DFT results

compound  space group  method  result
Y2CI2  P-3m1  r2SCAN+rVV10  elastic tensor component C11 121 GPa; elastic tensor component C12 33.6 GPa; elastic tensor component C13 9.5 GPa; elastic tensor component C33 46.3 GPa; elastic tensor component C44 9.9 GPa; elastic tensor component C14 0.8 GPa
Li₂Sm₂Ge₃  Cmcm  r²SCAN  elastic tensor component C44 45.2 GPa; elastic tensor component C55 70.1 GPa; elastic tensor component C66 55.6 GPa
Fe3Rh4Ga  P4/mmm  r²SCAN  elastic tensor component C11 354 GPa; elastic tensor component C12 111 GPa; elastic tensor component C13 177 GPa; elastic tensor component C33 298 GPa; elastic tensor component C44 113 GPa; elastic tensor component C66 52.1 GPa
BaCaV₂O₇  Pnma  r²SCAN  elastic tensor component C44 22.0 GPa; elastic tensor component C55 25.0 GPa; elastic tensor component C66 20.3 GPa
SbOF₃  P-1  r2SCAN+rVV10  elastic tensor component C45 -2.2 GPa; elastic tensor component C46 -0.1 GPa; elastic tensor component C56 3.1 GPa
C4H10CdCl4F6N2  C2/c  r2SCAN+rVV10  elastic tensor component C46 -1.2 GPa
Ag₄AuIn  Cmmm  r²SCAN  elastic tensor component C44 38.7 GPa; elastic tensor component C55 44.4 GPa; elastic tensor component C66 33.8 GPa
Zr₃Pd₄Ge₄  Immm  r²SCAN  elastic tensor component C11 248 GPa; elastic tensor component C12 122 GPa; elastic tensor component C13 107 GPa; elastic tensor component C22 243 GPa; elastic tensor component C23 104 GPa; elastic tensor component C33 282 GPa
BaSrIn6  P-6m2  r²SCAN  elastic tensor component C11 32.5 GPa; elastic tensor component C12 28.0 GPa; elastic tensor component C13 26.7 GPa; elastic tensor component C33 60.8 GPa; elastic tensor component C44 15.2 GPa
Ca3AgIn  Cmcm  r²SCAN  elastic tensor component C11 60.1 GPa; elastic tensor component C12 23.0 GPa; elastic tensor component C13 10.2 GPa; elastic tensor component C22 40.6 GPa; elastic tensor component C23 22.1 GPa; elastic tensor component C33 62.0 GPa
Sr₂LaSi₄  Immm  r²SCAN  elastic tensor component C44 41.7 GPa; elastic tensor component C55 35.2 GPa; elastic tensor component C66 59.8 GPa
C₂H₈Cl₂N₄NiS₂  Cc  r2SCAN+rVV10  elastic tensor component C44 7.2 GPa; elastic tensor component C55 8.1 GPa; elastic tensor component C66 7.1 GPa; elastic tensor component C15 1.6 GPa; elastic tensor component C25 -0.2 GPa; elastic tensor component C35 2.8 GPa
FeCoPdPt  I-4m2  r²SCAN  elastic tensor component C11 244 GPa; elastic tensor component C12 191 GPa; elastic tensor component C13 158 GPa; elastic tensor component C33 303 GPa; elastic tensor component C44 108 GPa; elastic tensor component C66 155 GPa
YPt2Si  Cmcm  r²SCAN  elastic tensor component C44 54.3 GPa; elastic tensor component C55 77.7 GPa; elastic tensor component C66 88.7 GPa
CuVTe2  P21/m  r²SCAN  elastic tensor component C44 35.5 GPa; elastic tensor component C55 35.4 GPa; elastic tensor component C66 33.2 GPa; elastic tensor component C15 10.3 GPa; elastic tensor component C25 2.1 GPa; elastic tensor component C35 5.4 GPa
YBi3O6  R-3  r²SCAN  elastic tensor component C15 -4.5 GPa